CaSb<sub>3</sub>(100) surface [P-1, triclinic] was studied in r²SCAN, where its E<sub>vac</sub> − E<sub>VBM</sub> equals 3.8 eV. klockmannite CuSe [P63/mmc] was studied in LAK, where its calculated band gap equals 0.0 eV. ordered Sr<sub>0.8</sub>Ca<sub>0.2</sub>Te [I4/mmm, tetragonal] (evaluated at temperature T = 300 K) was studied in r²SCAN+rVV10, where its lattice thermal conductivity κ<sub>L</sub> of an individual 100 nm crystallite along the a axis equals 5.6 W/m-K, its lattice thermal conductivity along the b axis within a single 100 nm grain equals 5.6 W/m-K and its grain-interior phonon thermal conductivity parallel to c at 100 nm grain size equals 3.3 W/m-K. tin(II) monofluorophosphate (SnPO<sub>3</sub>F) [P2<sub>1</sub>/c, monoclinic] was studied in r²SCAN+rVV10, where its conduction-band mass along the layers equals 0.63 mₑ, its electron DOS effective mass equals 0.67 mₑ, its electron effective density of states (Nc) at 300 K equals 1.4e+19 cm^-3, its gap to the next-higher conduction band equals 0.45 eV, its m<sub>h</sub>* equals 1.5 mₑ and its in-plane hole effective mass equals 1.8 mₑ.